Simulation summary

Task: estimate the DFT-r2SCAN result for the (40-3) surface of Ga5Al3SiO14 in Cm (remark: may be polar).
Answer: surface energy 1.44 J/m2

Task: estimate the r2SCAN+rVV10 result for the TlPa3O8(0001) surface in P-3m1 (remark: may be polar).
Answer: surface energy 1.27 J/m2